We ran r²SCAN+U on KVTeO6 (#46) and found that its cell volume V is 522.4 Å³, its number of formula units Z is 4 and its volume per atom is 14.51 Å³.

When Co3Ni2Cu (#164) is calculated with rev-vdW-DF2, the cell volume V (Z = 1) is 64.61 Å³.

When Bi2MoO6 (#41) is calculated with PBEsol, the cell volume V is 495.8 Å³, the number of formula units Z is 4 and the volume per atom is 13.77 Å³.

When TiWSeS (P3m1) is calculated with PET-OMAD-S (machine-learned potential), the cell volume V (Z = 1) is 60.10 Å³ and the volume per atom is 15.03 Å³.

When BeMnSbCl (#8) is calculated with rev-vdW-DF2, the cell volume V (16 atoms) is 330.1 Å³.

We ran MACE-MPA-0 (machine-learned potential) on Mg3S2Se (#156) and found that its cell volume V (Z = 2) is 294.7 Å³ and its volume per atom is 24.56 Å³.

We ran PET-OMAD-S (machine-learned potential) on TiSi (Cmmm) and found that its cell volume V (Z = 2) is 56.35 Å³.

We ran HSE06 on ZnBe2S3 (#43) and found that its cell volume V (96 atoms) is 1536 Å³.